First-principles data

BiPO4 (bismuth phosphate) [P213, No. 198]
functional: r2SCAN, quasi-harmonic to first order, at constant pressure, with the electrons' part, if any
r2SCAN-calculated heat capacity Cp at 300 K: 105.6 J/(mol K)

Re4OsC [Pmm2, No. 25]
functional: r2SCAN, quasi-harmonic to first order, at constant pressure, with the electrons' part, if any
r2SCAN-calculated heat capacity Cp at 300 K: 133.8 J/(mol K)